First-principles data

| Crystal | Space group | Method | Remark | Conductivity-to-relaxation-time ratio (undoped, c direction, 300 K) [×10¹⁸ per Ω m s] | Conductivity-to-relaxation-time ratio (undoped, c direction, 600 K) [×10¹⁸ per Ω m s] | Conductivity-to-relaxation-time ratio (undoped, c direction, 900 K) [×10¹⁸ per Ω m s] |
|---|---|---|---|---|---|---|
| Au1 N1 Sr2 | Cmcm, orthorhombic | r2SCAN + spin-orbit coupling | The undoped crystal's own electrons and holes change the coefficient by 10 μV/K or more up to 10²⁰ per cm³ at 300 K, up to 10²⁰ at 600 K and up to 10²¹ at 900 K, and the second set's often at heavier doping and lower temperature too. Those values, of which some even have their sign reversed, hang on the gap, and on giving electrons and holes the same relaxation time. r2SCAN can close a real gap | 6.9 | 18 | 26 |